* YAuAs2 (Cmce): r2SCAN absorption of a small sphere in water (400 to 700 nm) 13 μm²/μm³, absorption of a small sphere in water (700 to 1350 nm) 4.0 μm²/μm³
* Ir2CuAl8 (Immm): r2SCAN absorption of a small sphere in water (400 to 700 nm) 11 μm²/μm³, absorption of a small sphere in water (700 to 1350 nm) 4.4 μm²/μm³